Calculations on Mg2Ni3Ga2 (R-3m) with r2SCAN meta-GGA yield a formation energy of -0.3 eV per atom.
Calculations on Sn2ZrSe6 (R-3) with r²SCAN+rVV10 (remark: doubtful: it includes the strain energy of another functional's geometry) yield a formation energy of -0.8 eV per atom.
Calculations on Ca3Ru (R-3c) with r2SCAN meta-GGA yield a formation energy of 0.1 eV per atom.
Calculations on ZrAuZn2 (Fm-3m) with r2SCAN meta-GGA yield a formation energy of -0.3 eV per atom.
With r2SCAN meta-GGA, we obtain for YScSn (P4/nmm) a formation energy of -0.8 eV per atom.
With r2SCAN meta-GGA, we obtain for BiOF (P21/c) a formation energy of -1.9 eV per atom.
Calculations on C15H17NO2 (P21) with r²SCAN+rVV10 yield a formation energy of -0.1 eV per atom.
Calculations on Ga5N3As2 (C2) with HSE06 hybrid DFT (remark: doubtful: it includes the strain energy of another functional's geometry) yield a formation energy of -0.3 eV per atom.
With r2SCAN meta-GGA, we obtain for Li2BaCaSbAs (C2/m) a formation energy of -1.2 eV per atom.
Calculations on SrPdP (P63/mmc) with GGA-PBEsol yield a formation energy of -1.0 eV per atom.
Calculations on SrSnNbN3 (P21/m) with r2SCAN meta-GGA yield a formation energy of -0.9 eV per atom.
With SevenNet-0 (machine-learned potential), we obtain for BaMg3Te4 (P63/mmc) a formation energy of -1.0 eV per atom.
With r2SCAN meta-GGA, we obtain for La2Ta2O5Se2 (I4/mmm) a formation energy of -2.8 eV per atom.
Calculations on CaPbO3 (Pnma) with HSE06 hybrid DFT yield a formation energy of -1.7 eV per atom.
With r2SCAN meta-GGA, we obtain for Sr2SnO4 (P42/ncm) a formation energy of -2.6 eV per atom.
Calculations on Fe2PtPd (P4/mmm) with GGA-PBEsol yield a formation energy of -0.1 eV per atom.
Calculations on CuTl5 (P4/mmm) with optB88-vdW (remark: doubtful: it includes the strain energy of another functional's geometry) yield a formation energy of 0.1 eV per atom.
With r²SCAN+U, we obtain for Ag2MgMnO4 (P2/m) a formation energy of -1.6 eV per atom.
Calculations on Sc3Sb2Te (P63/mmc) with MACE-MPA-0 (machine-learned potential) yield a formation energy of -1.0 eV per atom.
Calculations on Cu2AgZn2Ga2 (C2/m) with r2SCAN meta-GGA yield a formation energy of 0.0 eV per atom.
Calculations on Lu2In2Te3Se (R-3m) with r2SCAN meta-GGA yield a formation energy of -1.1 eV per atom.
With r2SCAN meta-GGA, we obtain for Na2BaSr2Sn2 (R-3m) a formation energy of -0.5 eV per atom.
Calculations on Ta2MnC (P63/mmc) with r2SCAN meta-GGA yield a formation energy of -0.3 eV per atom.
Calculations on Sn(SO4)2 (P-3) with r²SCAN+rVV10 yield a formation energy of -1.5 eV per atom. In experiments on Sn(SO4)2 (phase not stated), the formation enthalpy is -389.4 kcal/mol, or -1.535 eV/atom (298 K).
With r²SCAN+rVV10, we obtain for K6VP4 (P63mc) a formation energy of -0.5 eV per atom.
Calculations on Ho2IrGe (P21/m) with r2SCAN meta-GGA yield a formation energy of -1.0 eV per atom.
With r2SCAN meta-GGA, we obtain for KNa2O(OH) (I4mm) a formation energy of -1.4 eV per atom.
Calculations on Y2VO4(PO4) (I-4m2) with r2SCAN meta-GGA yield a formation energy of -3.3 eV per atom.
With r²SCAN+rVV10, we obtain for C21H15NO8 (P1) a formation energy of -0.4 eV per atom.
Calculations on HfTa2Mo3C6 (P4/mmm) with DFT-LDA (remark: doubtful: it includes the strain energy of another functional's geometry) yield a formation energy of -0.3 eV per atom.
With r²SCAN+rVV10, we obtain for In2TeSe4 (I4/m) a formation energy of -0.5 eV per atom.
Calculations on Mg2C3 (C2/m) with DFT-LDA (remark: doubtful: it includes the strain energy of another functional's geometry) yield a formation energy of 0.2 eV per atom. Experiment gives Mg2C3 (Pnnm) a formation enthalpy of 79.5 kJ/mol (298 K).